Formula & Space group & Theory & Result \\
\hline
tetragonal Ni$_{12}$AlSb$_{3}$ & P4/mmm, tetragonal & r2SCAN meta-GGA & electronic density of states N(E$_{F}$) with SO coupling 0.54 per eV per atom \\
orthorhombic PtGa & Pnma, orthorhombic & r2SCAN meta-GGA & hyperbolic bandwidth 0.00 eV; mean imaginary part of the interband dielectric function from 800 to 2500 nm 13 \\
Ag2MgSnO4 & C2/m & TASK & theoretical min. direct gap minus E$_{g}$ (TASK mGGA) 0.32 eV \\
orthorhombic MgZrZnIn & Pmmm, orthorhombic & r2SCAN meta-GGA & DOS at the Fermi level 0.35 per eV per atom \\